Computed values

When lutetium oxide hydroxide in R3m, rhombohedral is calculated with r²SCAN+D4, the unit cell volume (hexagonal axes, 12 atoms) is 143.2 Å³.
We ran PET-OMat-S (machine-learned potential) on the lithium manganese sulfide LiMnS2 in R-3m, rhombohedral (remark: not the ground state) and found that its unit-cell volume (hexagonal axes) is 193.9 Å³, its number of atoms in the cell is 12 and its volume per atom is 16.15 Å³.
We ran PBEsol on W2GeSi3 in Amm2, orthorhombic and found that its unit cell volume is 165.1 Å³ and its number of formula units Z is 2.
When arsenic in Pm-3m, cubic is calculated with WC, the cell volume (1 atom) is 19.65 Å³.
When Li2Be2PSb in P4mm is calculated with r2SCAN, the unit cell volume is 93.08 Å³ and the number of formula units Z is 1.
When CdZn2TeSe2 in Cmc21 is calculated with r²SCAN+rVV10, the unit cell volume is 625.0 Å³ and the number of atoms in the cell is 24.
We ran PBEsol on the gold chromium telluride AuCrTe2 in Cm, monoclinic (remark: not the ground state) and found that its conventional cell volume (Z = 2) is 197.8 Å³.
When the Nb-Ag compound Nb5Ag3 in C2/m, monoclinic is calculated with r2SCAN, the conventional cell volume is 284.7 Å³ and the number of atoms in the cell is 16.
When orthorhombic arsenic anhydride is calculated with BEEF-vdW, the volume of the conventional unit cell is 358.4 Å³ and the number of formula units Z is 4.
We ran MACE-MPA-0 (machine-learned potential) on Ti2CN in Pmmn, orthorhombic and found that its conventional cell volume (8 atoms) is 78.56 Å³.
We ran PBEsol on CsCaP in P-62m and found that its unit cell volume (Z = 3) is 282.8 Å³.
We ran EAM (force field) on the Ta-Pt compound TaPt in Cmcm, orthorhombic and found that its cell volume V (Z = 4) is 136.3 Å³.
We ran LDA on the lithium thallium selenide LiTlSe2 in I-42d, tetragonal and found that its unit cell volume is 411.2 Å³ and its number of atoms in the cell is 16.
We ran PBEsol on Ba4SiGe3O12 in P1 and found that its unit cell volume (20 atoms) is 331.2 Å³.
When Mg2Al in P21/m is calculated with SevenNet-l3i5 (machine-learned potential), the conventional cell volume is 125.2 Å³ and the number of atoms in the cell is 6.
We ran r²SCAN+rVV10 on the potassium sodium bismuth oxide KNa2BiO4 in C2/m, monoclinic and found that its volume of the unit cell (64 atoms) is 914.6 Å³.
When the scandium molybdenum ruthenium boride Sc3Mo3Ru10B4 in Amm2, orthorhombic is calculated with r2SCAN, the cell volume V (40 atoms) is 527.6 Å³ and the volume per atom is 13.19 Å³.
When Zr3O in P6322 is calculated with PBEsol, the cell volume V is 139.2 Å³ and the number of formula units Z is 2.
We ran r2SCAN on the lithium hafnium fluoride LiHfF5 in C2/c, monoclinic and found that its conventional cell volume (28 atoms) is 414.7 Å³.
We ran PBE on the Ti-Ni-Ga compound Ti3Ni12Ga in P-6m2, hexagonal and found that its cell volume V (16 atoms) is 185.4 Å³.
When NiMn2Te4 in P21/c is calculated with r²SCAN+rVV10, the volume of the conventional unit cell is 396.2 Å³ and the number of atoms in the cell is 14.
We ran PET-OMat-S (machine-learned potential) on ordered In0.4Al0.6N in R3m, rhombohedral and found that its unit cell volume (hexagonal axes) is 381.1 Å³, its number of atoms in the cell is 30 and its volume per atom is 12.70 Å³.
When the lithium silver sulfide LiAgS in Cmme, orthorhombic is calculated with PET-OMat-S+D3(BJ) (machine-learned potential), the cell volume is 217.0 Å³ and the number of atoms in the cell is 12.
When the strontium lead sulfide SrPb3S4 in Cmmm, orthorhombic is calculated with r²SCAN+rVV10, the unit-cell volume is 424.6 Å³ and the number of formula units Z is 2.